DFT results

| Crystal | Symmetry | System | Functional | Remark | Result | measured |
|---|---|---|---|---|---|---|
| monoclinic MgZnInBr5 | C2/c | - | r²SCAN+rVV10 | - | average Mg Bader charge 1.72 e; average Zn Bader charge 1.04 e; average In Bader charge 0.77 e; average Br Bader charge -0.70 e | - |
| 3C-SiC | F-43m | (110) surface, ending in SiC over SiC, from the bulk band edges | HSE06 | - | E_vac − E_CBM 4.34 eV | SiC (3C, F-43m): surface electron affinity = 3.8 eV |
| Rb2LaUTe4 | P2/m | - | r²SCAN+rVV10 | - | calculated minimum direct band gap 0.37 eV | - |
| tetragonal Mn4CoPtNi4 | P4/m | (001) in-plane biaxial strain of +3% | optB86b-vdW | not the ground state | density of electronic states g(E) within roughly 0.2 eV on either side of the Fermi level 1.004 states/eV per atom; spin polarization around the Fermi energy 12.81 %; maximum local spin moment 3.138 Bohr magnetons | - |
| triclinic C6H16O4SSn | P-1 | - | r²SCAN+rVV10 | - | stiffness coefficient c24 0.5 GPa; stiffness coefficient c25 0.2 GPa; stiffness coefficient c26 0.7 GPa; stiffness coefficient c34 -2.4 GPa; stiffness coefficient c35 0.2 GPa; stiffness coefficient c36 -0.1 GPa | - |
| orthorhombic WPdPt | Cmcm | +3.6% biaxial (100) strain at constant perpendicular cell length | PET-MAD-S 1.6 (machine-learned potential) | - | lowest zone-center optical phonon frequency (negative if imaginary) 61.74 cm-1 | - |
| K6VBr8 | Fm-3m | - | HSE06 | - | largest sphere-integrated V moment magnitude 2.64 Bohr magnetons | - |
| rutile HfO2(001) slab | - | 9.6 Å thick layer | PBEsol | - | surface ionization potential (IP) 6.05 eV | - |
| monoclinic La2Y2Rh3 | C2/m | - | r2SCAN | - | average volume per atom 24.7 Å^3/atom | - |
| monoclinic Sr2SiCN4 | C2/m | (001) in-plane biaxial strain of -2.4% | PBEsol | - | lowest zone-center optical phonon frequency (negative if imaginary) 96.00 cm-1; ⟨ε∞⟩ 3.959; polarization-averaged long-wavelength refractive index 1.990 | - |
| trigonal BiFePtO6 | P-31c | - | r²SCAN+U | - | total DOS at the Fermi energy calculated with SOC 0.07 per eV per atom | - |
| rhombohedral Sc4Rh2CoZn | R-3m | iridium replacing rhodium, sublattice concentration 1/8 | PET-OMat-S (machine-learned potential) | - | substitution energy E_sub -0.24 eV | - |
| hexagonal Zr6MnGa2 | P-62m | - | r2SCAN | - | stiffness coefficient c11 166 GPa; stiffness coefficient c12 68.8 GPa; stiffness coefficient c13 81.5 GPa; stiffness coefficient c33 107 GPa; stiffness coefficient c44 52.5 GPa | - |
| orthorhombic BaLaAuTe2Se | Cmcm | conduction electrons | r²SCAN + spin-orbit coupling | The undoped crystal's own electrons and holes change the coefficient by 10 μV/K or more up to 10¹⁸ per cm³ at 900 K, and the second set's often at heavier doping and lower temperature too. Those values hang on the gap, and on giving electrons and holes the same relaxation time. r2SCAN usually makes a gap too narrow. HSE06 gives these bands a gap of 1.31 eV | Seebeck coefficient α for a doping density of 1e+18/cm³ at room temperature -471 μV/K; Seebeck coefficient α for a doping density of 1e+19/cm³ at room temperature -277 μV/K; Seebeck coefficient α for a doping density of 1e+20/cm³ at room temperature -112 μV/K; Seebeck coefficient α for a doping density of 1e+21/cm³ at room temperature -31 μV/K | - |
| cubic Nb9Mo7 | Pm-3m | - | r2SCAN | metallic, and in good metals electrons carry most of the heat | bulk modulus divided by modulus of rigidity 3.14; speed of longitudinal sound waves 5.79 km/s; shear sound velocity 2.74 km/s; Debye-averaged speed of sound 3.08 km/s; Debye temperature 358 K; amorphous limit of the lattice thermal conductivity 0.95 W m⁻¹ K⁻¹ | - |
| tetragonal ordered Mg0.25Zn0.75Al3 | P4/mmm | - | r2SCAN | - | bulk modulus 85 GPa | - |
| monoclinic Gd2W3O12 | C2/c | temperature: 600 K | r2SCAN | - | phonon frequency below which 50% of the heat is carried 42 cm-1; phonon frequency below which 90% of the heat is carried 447 cm-1 | - |
| trigonal Ga2Al2P3As | P3m1 | cell parameters taken from Ga2Al2P3Sb | GFN1-xTB (tight binding) | without LO-TO splitting | top zone-centre optical mode 366 cm-1 | - |
| MnRu5Ir6 | Cmmm | - | r2SCAN | - | largest sphere-integrated spin magnetisation 3.56 Bohr magnetons | - |
| tetragonal Ni9GaSb2 | P4/mmm | - | r2SCAN | - | average volume per atom 12.0 Å^3/atom | - |
| trigonal ordered Mg0.5Cd0.5Se | P3m1 | selenium interstitial | r²SCAN+rVV10 with HSE06 band edges | - | (1+/2+) thermodynamic transition level above the valence band edge 0.26 eV; (1+/2+) thermodynamic transition level below the conduction band edge 2.11 eV; (0/1+) thermodynamic transition level above the valence band edge 0.42 eV; (0/1+) thermodynamic transition level below the conduction band edge 1.94 eV; (2-/0) thermodynamic transition level above the valence band edge 2.07 eV; (2-/0) thermodynamic transition level below the conduction band edge 0.29 eV | - |
| trigonal BaAg2S2 | P-3m1 | silver interstitial, in the growth environment that most promotes this defect | r²SCAN with HSE06 band edges | - | energy of formation for net charge +1 with the electron chemical potential at the VBM -0.44 eV; energy of formation for net charge 0 with the electron chemical potential at the VBM 1.52 eV; energy of formation for net charge -1 with the electron chemical potential at the VBM 3.84 eV | - |
| U2V2O11 | P21/c | - | r2SCAN | - | average U Bader charge 3.08 e; average V Bader charge 2.29 e; average O Bader charge -0.98 e | - |
| Sc6O4Se5 | C2/m | (60-1) surface | r²SCAN+rVV10 | - | surface energy per unit area 0.74 J m⁻² | - |